{"compound": "CaCu6Ge2 (calcium copper germanide)", "space_group": "P4/mmm, No. 123", "method": "PET-OMAD-S (machine-learned potential)", "remark": "without LO-TO splitting", "ω_max(Γ) [cm^-1]": 257}
{"compound": "intermetallic Ta3Au", "space_group": "Cmmm, No. 65", "method": "PET-OMAD-S (machine-learned potential)", "remark": "without LO-TO splitting", "ω_max(Γ) [cm^-1]": 170}
{"compound": "GeO", "space_group": "Pmn21", "method": "LDA", "remark": "without LO-TO splitting", "ω_max(Γ) [cm^-1]": 614}
{"compound": "Mg2ZnBi2", "space_group": "Ibam", "method": "r2SCAN+rVV10", "remark": "without LO-TO splitting", "ω_max(Γ) [cm^-1]": 196}